Calculated properties

1. amorphous 54.8TiO$_{2}$–37.6SiO$_{2}$–7.5Ta$_{2}$O$_{5}$ (mol%): r²SCAN+rVV10 (remark: a learned potential made the glass) harmonic heat capacity at 100 K 0.213 kJ/(kg K), harmonic heat capacity at 150 K 0.330 kJ/(kg K), harmonic heat capacity at 200 K 0.425 kJ/(kg K), harmonic heat capacity at 250 K 0.500 kJ/(kg K), harmonic heat capacity at 300 K 0.559 kJ/(kg K), harmonic heat capacity at 400 K 0.642 kJ/(kg K)
2. amorphous Mg$_{56}$Cu$_{23}$P$_{21}$: r2SCAN meta-GGA (remark: a learned potential made the glass; the alloy has partly unmixed) harmonic heat capacity at 100 K 0.390 kJ/(kg K), harmonic heat capacity at 150 K 0.523 kJ/(kg K), harmonic heat capacity at 200 K 0.594 kJ/(kg K), harmonic heat capacity at 250 K 0.633 kJ/(kg K), harmonic heat capacity at 300 K 0.657 kJ/(kg K), harmonic heat capacity at 400 K 0.682 kJ/(kg K)
3. amorphous 83TiO$_{2}$–11.7Al$_{2}$O$_{3}$–5.3Nb$_{2}$O$_{5}$ (mol%): r²SCAN+rVV10 (remark: a learned potential made the glass) harmonic heat capacity at 100 K 0.225 kJ/(kg K), harmonic heat capacity at 150 K 0.376 kJ/(kg K), harmonic heat capacity at 200 K 0.500 kJ/(kg K), harmonic heat capacity at 250 K 0.594 kJ/(kg K), harmonic heat capacity at 300 K 0.665 kJ/(kg K), harmonic heat capacity at 400 K 0.757 kJ/(kg K)
4. amorphous 44.2In$_{2}$O$_{3}$–45ZnO–10.9Al$_{2}$O$_{3}$ (mol%): r²SCAN+rVV10 (remark: a learned potential made the glass) harmonic heat capacity at 500 K 0.484 kJ/(kg K), harmonic heat capacity at 600 K 0.498 kJ/(kg K)
5. amorphous Al85Sc15 oxynitride with 50% N: r²SCAN+rVV10 (remark: a learned potential made the glass) harmonic heat capacity at 100 K 0.207 kJ/(kg K), harmonic heat capacity at 150 K 0.374 kJ/(kg K), harmonic heat capacity at 200 K 0.525 kJ/(kg K), harmonic heat capacity at 250 K 0.649 kJ/(kg K), harmonic heat capacity at 300 K 0.746 kJ/(kg K), harmonic heat capacity at 400 K 0.880 kJ/(kg K)
6. amorphous Si42N35H23 at 2.465 g/cm³: r²SCAN+rVV10 (remark: a learned potential made the glass) harmonic heat capacity at 100 K 0.215 kJ/(kg K), harmonic heat capacity at 150 K 0.379 kJ/(kg K), harmonic heat capacity at 200 K 0.531 kJ/(kg K), harmonic heat capacity at 250 K 0.666 kJ/(kg K), harmonic heat capacity at 300 K 0.780 kJ/(kg K), harmonic heat capacity at 400 K 0.954 kJ/(kg K)
7. amorphous As17Sb13Se70: r²SCAN+rVV10 (remark: a learned potential made the glass) harmonic heat capacity at 500 K 0.293 kJ/(kg K), harmonic heat capacity at 600 K 0.294 kJ/(kg K)
8. amorphous 91.9HfO$_{2}$–8.1Al$_{2}$O$_{3}$ (mol%): r²SCAN+rVV10 (remark: a learned potential made the glass) harmonic heat capacity at 100 K 0.118 kJ/(kg K), harmonic heat capacity at 150 K 0.177 kJ/(kg K), harmonic heat capacity at 200 K 0.225 kJ/(kg K), harmonic heat capacity at 250 K 0.262 kJ/(kg K), harmonic heat capacity at 300 K 0.290 kJ/(kg K), harmonic heat capacity at 400 K 0.325 kJ/(kg K)
9. amorphous Ge32P12S38Te18: r²SCAN+rVV10 (remark: a learned potential made the glass) harmonic heat capacity at 100 K 0.234 kJ/(kg K), harmonic heat capacity at 150 K 0.294 kJ/(kg K), harmonic heat capacity at 200 K 0.330 kJ/(kg K), harmonic heat capacity at 250 K 0.351 kJ/(kg K), harmonic heat capacity at 300 K 0.365 kJ/(kg K), harmonic heat capacity at 400 K 0.380 kJ/(kg K)
10. amorphous Si46N28B15C11 at 2.865 g/cm³: r²SCAN+rVV10 (remark: a learned potential made the glass) harmonic heat capacity at 100 K 0.187 kJ/(kg K), harmonic heat capacity at 150 K 0.352 kJ/(kg K), harmonic heat capacity at 200 K 0.504 kJ/(kg K), harmonic heat capacity at 250 K 0.634 kJ/(kg K), harmonic heat capacity at 300 K 0.741 kJ/(kg K), harmonic heat capacity at 400 K 0.898 kJ/(kg K)
11. amorphous 25.4Na$_{2}$O–50.7SiO$_{2}$–23.9Al$_{2}$O$_{3}$ (mol%): r²SCAN+rVV10 (remark: a learned potential made the glass) harmonic heat capacity at 100 K 0.334 kJ/(kg K), harmonic heat capacity at 150 K 0.499 kJ/(kg K), harmonic heat capacity at 200 K 0.630 kJ/(kg K), harmonic heat capacity at 250 K 0.735 kJ/(kg K), harmonic heat capacity at 300 K 0.820 kJ/(kg K), harmonic heat capacity at 400 K 0.943 kJ/(kg K)
12. amorphous Hf$_{0.52}$Si$_{0.32}$La$_{0.16}$O$_{1.396}$N$_{0.349}$: r²SCAN+rVV10 (remark: a learned potential made the glass) harmonic heat capacity at 100 K 0.137 kJ/(kg K), harmonic heat capacity at 150 K 0.200 kJ/(kg K), harmonic heat capacity at 200 K 0.251 kJ/(kg K), harmonic heat capacity at 250 K 0.291 kJ/(kg K), harmonic heat capacity at 300 K 0.322 kJ/(kg K), harmonic heat capacity at 400 K 0.364 kJ/(kg K)